L12 MnPt3 / DFT-r2SCAN / 3d orbital population per Mn atom (occupied states) 5.5 / Mn 3d-band center vs. E_F (occupied states) -2.84 eV / 5d orbital population per Pt atom (occupied states) 9.0 / Pt 5d-band center vs. E_F (occupied states) -3.46 eV
cubic CuMn2S4 (space group No. 227) / DFT-r2SCAN / d_NN(Cu–S) 2.26 Å / d_NN(Mn–S) 2.41 Å
orthorhombic Zr3Pt3ZnIn2 (space group No. 38) / DFT-r2SCAN / electronic DOS at the Fermi energy 0.32 per eV per atom
tetragonal Rh3Ga2Al (space group No. 123) / DFT-r2SCAN / 3p orbital population per Al atom (occupied states) 2.0 / Al 3p-band center vs. E_F (occupied states) -4.94 eV
tetragonal AgCuIn2S4 (space group No. 82), (102) surface, AgCuIn2S3-terminated, with S beneath, from the bulk band edges / DFT-HSE06 / surface ionization potential (IP) 6.07 eV
orthorhombic Ba3In2Sn9 (space group No. 71) / DFT-r2SCAN / 5s orbital population per Sn atom (occupied states) 1.6 / Sn 5s-band center vs. E_F (occupied states) -7.01 eV / 5p orbital population per Sn atom (occupied states) 2.7 / Sn 5p-band center vs. E_F (occupied states) -2.88 eV
Ni4Au (space group Immm) / DFT-PBEsol / lattice constant a 2.610 Å / b-axis lattice constant 3.418 Å / cell parameter along the c axis 13.21 Å / density 12.17 g cm⁻³ / mean nearest-neighbor separation 2.439 Å / avg. distance from Ni to its 11 NNs 2.512 Å
Na3Li3CoBr8 (space group R-3m) / r²SCAN+U+rVV10 / energy above the ground-state hull 14 meV/atom / density 3.67 g cm⁻³
orthorhombic TmAu3 (space group No. 59) / vdW-DF3-opt2 / ΔE_f -0.77 eV per atom
wurtzite GaN, Fe substitutional on Ga paired with a Cd substitutional on Ga / DFT-HSE06 / association energy (p-type limit, E_F = E_v, positive means attraction) 0.39 eV / association energy (E_F = E_v + E_g/2, positive means attraction) 0.07 eV / association energy (n-type limit, E_F = E_c, positive means attraction) -0.37 eV / association energy (neutral defects, positive means attraction) 0.35 eV
monoclinic Mg18In11 (space group No. 8) / DFT-r2SCAN / electronic DOS at the Fermi energy 0.35 per eV per atom
orthorhombic LaIrSn2 (space group No. 63) / DFT-r2SCAN / ΔE_f -0.74 eV per atom
monoclinic Mg6SeS5 (space group No. 12), at 300 K / DFT-r2SCAN / percentage ratio of third-order to harmonic forces under classical thermal sampling 19 / four-phonon scattering as a percentage of all scattering of heat-carrying phonons 10
BaSb2 (space group P21/m) / r²SCAN + SOC (remark: The undoped crystal's own electrons and holes change the coefficient by 10 μV/K or more up to 10²⁰ per cm³ at 300 K, up to 10²⁰ at 600 K and up to 10²⁰ at 900 K, and the second set's often at heavier doping and lower temperature too. Those values, of which some even have their sign reversed, hang on the overlap, and on giving electrons and holes the same relaxation time. r2SCAN can close a real gap) / σ_3/τ (undoped, 300 K) 6.2 ×10¹⁸ per Ω m s / σ_3/τ (undoped, 600 K) 7.0 ×10¹⁸ per Ω m s / σ_3/τ (undoped, 900 K) 9.0 ×10¹⁸ per Ω m s
hexagonal AgF (space group No. 194), +2.4% biaxial strain in the (0001) plane, other dimensions held / DFT-PBEsol / lowest optical phonon frequency at Γ (imaginary shown as negative) 43.24 cm⁻¹
delafossite AgInO2 (space group No. 166), Cr substitutional on Ag, 25% Cr / DFT-r2SCAN / lattice constant a 3.286 Å / cell parameter along the c axis 18.86 Å / mean distance between the dopant and its 2 nearest neighbours 1.994 Å / atomic volume change ΔΩ/Ω_0 -0.398 %
X1 phase Y2SiO5, N substitutional on O, site 4e at 0.29 0.07 0.34, in the growth that favours it most / r²SCAN with HSE06 band edges / E_f(q = +3, E_F = E_VBM) -1.85 eV / E_f(q = 0, E_F = E_VBM) 2.42 eV / E_f(q = -1, E_F = E_VBM) 4.63 eV
half-Heusler YNiSb, Te substitutional on Sb, in the growth that favours it most / r²SCAN with HSE06 band edges / formation energy (E_F = E_g/2) 0.43 eV
C12H12N10NiO4S2 (space group P-1) / r²SCAN+rVV10 / stiffness coefficient c45 2.9 GPa / stiffness coefficient c46 5.4 GPa / stiffness coefficient c56 5.2 GPa
zinc-blende GaAs (space group No. 216), S substitutional on As paired with a Be substitutional on Ga / DFT-HSE06 / association energy (p-type limit, E_F = E_v, positive means attraction) 0.43 eV / association energy (E_F = E_v + E_g/2, positive means attraction) 0.43 eV / association energy (n-type limit, E_F = E_c, positive means attraction) 0.43 eV / association energy (neutral defects, positive means attraction) 1.77 eV
CaCu2S2 (space group P-3m1), N on S's site / r²SCAN with HSE06 band edges / E(0/-) - E_VBM 0.07 eV / E_CBM - E(0/-) 2.35 eV
Ta2NiAl3 (space group P63/mmc) / DFT-r2SCAN / ab-plane electron-phonon resistivity at 300 K 31.55 micro-ohm cm / ρ_ph(300 K) along c 9.446 micro-ohm cm / λ 0.143 / electronic mean free path at T = 300 K 13.65 nm
monoclinic La2SeSO6Cl2 (space group No. 6) / DFT (LDA) / ΔE_f -2.37 eV per atom
tetragonal Mg3RhCu2 (space group No. 123) / DFT-r2SCAN / imaginary dielectric function ε_2 (interband only) at 0.5 eV 81 / imaginary dielectric function ε_2 (interband only) at 0.75 eV 65 / imaginary dielectric function ε_2 (interband only) at 1 eV 30 / imaginary dielectric function ε_2 (interband only) at 1.25 eV 25 / imaginary dielectric function ε_2 (interband only) at 1.5 eV 19 / imaginary dielectric function ε_2 (interband only) at 2 eV 10
monoclinic K3Np2HfS6 (space group No. 12) / r²SCAN+rVV10 / avg. Bader charge (K) 0.79 e / avg. Bader charge (Np) 1.80 e / avg. Bader charge (Hf) 2.14 e / avg. Bader charge (S) -1.35 e
SrNi2TeO6 (space group R3) / r²SCAN+U / largest sphere-integrated spin magnetic moment 1.70 μB
CuAu(101) on top of scheelite-structured HfGeO4(112) / r²SCAN+rVV10 (remark: this method failed a lab check: a work of adhesion's change between two substrates) / work of separation 1.20 J/m2 / work of adhesion (limited to the metal's work of cohesion) 1.20 J/m2 / contact angle (CA) 98 deg
1L-SnS/Au(111) / r²SCAN+rVV10 / W_ad (unrelaxed) 0.908 J/m2 / interlayer spacing at the contact 2.67 Å / work function Φ of the contact 5.26 eV / vacuum level with the sheet relative to that without it -0.921 eV
tetragonal BaZn3Al4 (space group No. 123) / DFT-HSE06 / mean atomic volume 20.6 Å^3/atom
trigonal NaLiZnTe2 (space group No. 156), (11-20) surface, 11.0 Å film / DFT-r2SCAN / surface ionization potential (IP) 5.11 eV
interface between Ca and N-terminated diamond(110) / r²SCAN with HSE06 band edges (remark: this method failed its lab check) / Φ_Bn 1.80 eV / Φ_Bp 3.49 eV
tetragonal Y2Ag2In (space group No. 127) / DFT-r2SCAN / worst-axis ρ_0λ 20.1 ×10⁻¹⁶ Ω m²